Simulation summary

fcc Cu (100)/monoclinic ZrTe3 (001) stack; r²SCAN+rVV10; work of interfacial separation: 1.29 J m⁻²; shortest film–substrate distance: 2.56 Å; junction contact potential: -0.326 eV
monoclinic Ba3As14 (001)/tetragonal Zr3GeO8 (001) stack; r²SCAN+rVV10; work of interfacial separation: 0.16 J m⁻²; shortest film–substrate distance: 1.87 Å; interface dipole: 0.56 eV